Formula & Symmetry & Case & Functional & N(E) within ~0.2 eV of E_F [states/eV per atom] \\
\hline
hexagonal ScPtNiGa (101̄0) surface & P6₃mc, #186 & film thickness 10.8 Å & optPBE-vdW & 0.562 \\